DFT results

Q: What does r2SCAN meta-GGA give for GaAl4Sb5 [Imm2]?
A: The slope of Eg(T) at 300 K from lattice expansion alone is 0.00 meV/K, the zero-point lattice expansion (ZPLE) contribution to the band gap ZPR is -8 meV and the thermal expansion (TE) correction to the static-lattice bandgap at 300 K is -3 meV.

Q: What does r2SCAN+U give for KUO(PO4) [C2/c]?
A: The size of the spin moment per uranium atom with spin-orbit interaction included is 1.55 Bohr magnetons.

Task: estimate the HSE06 + SOC result for conduction electrons in Zn4CdSe5 [R3m, rhombohedral].
Answer: maximum PF/τ at 300 K 1.4 ×10¹⁰ W/(m K² s), maximum PF/τ at 600 K 3.9 ×10¹⁰ W/(m K² s) and maximum PF/τ at 900 K 7.0 ×10¹⁰ W/(m K² s)

Q: What does r2SCAN meta-GGA give for InTi4C2 [R-3m, rhombohedral]?
A: The mean Bader basin volume V_Bader of Ti is 11.7 Å³, the mean Bader basin volume V_Bader of In is 25.6 Å³ and the mean Bader basin volume V_Bader of C is 13.5 Å³.